DFT results

Crystal & Space group & Method & Result \\
\hline
ScGaN2 & R-3m & r2SCAN+rVV10 & volume of the conventional unit cell (hexagonal axes) 124.5 Å³; number of formula units Z 3 \\
Mn$_3$Pd$_2$Te$_8$ & C2/m, #12 & r2SCAN+rVV10 & volume of the conventional unit cell (Z = 2) 664.3 Å³ \\
KMnBO3 & P213 & r2SCAN+U & volume of the conventional unit cell 346.6 Å³; number of atoms in the cell 24 \\
ZrTiB4 & Immm & r2SCAN & volume of the conventional unit cell 113.6 Å³; number of atoms in the cell 12 \\
CuLa$_2$Si & Pmmm, #47 & HSE06 & volume of the conventional unit cell (4 atoms) 100.8 Å³; volume per atom 25.19 Å³ \\
Bi$_2$NiPt & P-3m1, #164 & HSEsol & volume of the conventional unit cell (4 atoms) 80.98 Å³; volume per atom 20.25 Å³ \\
Ca2Ir3AgGe4 & P-4m2 & r2SCAN & volume of the conventional unit cell (10 atoms) 185.6 Å³ \\
AsIn$_3$P$_2$ & I-4m2, #119 & PBE+D4 & volume of the conventional unit cell 320.9 Å³; number of formula units Z 2 \\
Cu2CdWO6 & Pbca & r2SCAN+U & volume of the conventional unit cell 1028 Å³; number of atoms in the cell 80 \\
Ge$_4$IrPt & I4$_1$/amd, #141 & PBEsol & volume of the conventional unit cell 419.1 Å³; number of atoms in the cell 24; volume per atom 17.46 Å³ \\
ordered In$_{0.25}$Ga$_{0.5}$Al$_{0.25}$P & Amm2, #38 & PET-OMat-S (machine-learned potential) & volume of the conventional unit cell (16 atoms) 355.3 Å³; volume per atom 22.20 Å³ \\
Co$_2$FeGa & Fm-3m, #225 & PET-OMat-S (machine-learned potential) & volume of the conventional unit cell 187.2 Å³; number of atoms in the cell 16; volume per atom 11.70 Å³ \\
AlIn$_5$N$_3$P$_3$ & P3m1, #156 & PBEsol & volume of the conventional unit cell (Z = 1) 230.6 Å³; volume per atom 19.21 Å³ \\
Cu$_2$GeRh & Fmmm, #69 & r2SCAN & volume of the conventional unit cell (32 atoms) 409.6 Å³; volume per atom 12.80 Å³ \\
H$_6$Rb$_3$Re & Fm-3m, #225 & PBEsol & volume of the conventional unit cell (40 atoms) 678.8 Å³ \\
AsRh$_3$Sr & P4mm, #99 & PBE & volume of the conventional unit cell (Z = 1) 93.70 Å³ \\
GeSiTa & I4mm, #107 & MACE-MPA-0 (machine-learned potential) & volume of the conventional unit cell 92.90 Å³; number of formula units Z 2 \\
antifluorite sodium monoxide & - & PET-MAD-S 1.6 (machine-learned potential) & volume of the conventional unit cell 165.4 Å³; number of formula units Z 4 \\
BaPbTeSe & P4/mmm & r2SCAN+rVV10 & volume of the conventional unit cell 142.6 Å³; number of atoms in the cell 4; volume per atom 35.65 Å³ \\
AsNb$_2$Si & P6$_3$/mmc, #194 & PBE & volume of the conventional unit cell 141.3 Å³; number of formula units Z 2; volume per atom 17.66 Å³ \\
manganic oxide (Mn$_2$O$_3$) & C2/m, #12 & r2SCAN+U & volume of the conventional unit cell (10 atoms) 109.3 Å³ \\
chalcopyrite GeSb$_2$Zn & I-42d, #122 & PET-OMAD-S (machine-learned potential) & volume of the conventional unit cell 449.6 Å³; number of atoms in the cell 16 \\
Cl$_8$Co$_2$SbTl & C2/m, #12 & r2SCAN+U+rVV10 & volume of the conventional unit cell (24 atoms) 661.9 Å³ \\
Ga$_4$Mn & Im-3m, #229 & r2SCAN & volume of the conventional unit cell (10 atoms) 173.0 Å³ \\